DFT results

Calculations on Ta<sub>2</sub>PtS<sub>6</sub> (tantalum platinum sulfide) in C2/m, no. 12 with r2SCAN+rVV10 yield a colour CIELAB (L*) of 63, a colour CIELAB (a*) of -2, a colour CIELAB (b*) of 0.00 and a colour CIELAB (C*) of 2. With r2SCAN+rVV10 and r2SCAN, we obtain for AuIn5Te8 in C2 an elastic constant (C11) of 54.7 GPa, an elastic constant (C12) of 24.1 GPa, an elastic constant (C13) of 11.2 GPa, an elastic constant (C22) of 41.6 GPa, an elastic constant (C23) of 23.8 GPa and an elastic constant (C33) of 54.6 GPa. With r2SCAN with HSE06 band edges, we obtain for Hf<sub>i</sub> in Hf<sub>2</sub>ON<sub>2</sub> in P1, no. 1 (in the growth limit that most favours this defect) (remark: further charges may be stable) a formation energy with Fermi level at valence band top (charge +4) of -2.09 eV, a formation energy with Fermi level at valence band top (charge +3) of -0.33 eV, a formation energy with Fermi level at valence band top (charge +2) of 1.78 eV, a formation energy with Fermi level at valence band top (charge +1) of 4.47 eV, a formation energy with Fermi level at valence band top (charge 0) of 7.36 eV and a formation energy with Fermi level at valence band top (charge -1) of 10.53 eV. With DFT (r2SCAN), we obtain for Mg<sub>3</sub>IrAl<sub>3</sub>Ge<sub>2</sub> (magnesium iridium aluminum germanide) in P-62m, no. 189 a volume of 17.4 Å³ per atom. With r2SCAN+rVV10, we obtain for RbBi2 in Fd-3m a strongest Raman line of 76 cm-1. With r2SCAN+U, we obtain for Mn3In2Sb3O14 in C2/m a bulk modulus of 176 GPa. With DFT (r2SCAN), we obtain for Ti<sub>2</sub>VB<sub>6</sub> (titanium vanadium boride) in P6/mmm, no. 191 an interband ε2 (0.5 eV) of 27, an interband ε2 (0.75 eV) of 29, an interband ε2 (1 eV) of 24, an interband ε2 (1.25 eV) of 20, an interband ε2 (1.5 eV) of 23 and an interband ε2 (2 eV) of 25. With DFT (r2SCAN), we obtain for Ba<sub>2</sub>Cu<sub>3</sub>Si<sub>5</sub> (barium copper silicide) in Ibam, no. 72 a plasma frequency of 3.26 eV, a rms Fermi velocity of 6.19 ×10⁵ m/s, a resistivity times mean free path of 31.1 ×10⁻¹⁶ Ω m², a lowest plasma frequency of 2.56 eV, a highest plasma frequency of 4.07 eV and a resistivity times mean free path along best axis of 20.1 ×10⁻¹⁶ Ω m².